Computed values

Bi2Cd in I4122, No. 98 by r²SCAN+rVV10 => interband ε2 at 3 eV 13, interband ε2 at 5 eV 5.5
NaPtO5S in C2/c, No. 15 by HSE06 => theoretical minimum direct band gap 1.49 eV